DFT results

formula  symmetry  functional  cell volume (6 atoms) [Å³]
ZrTi2Zn3  P4/mmm  r2SCAN meta-GGA  97.62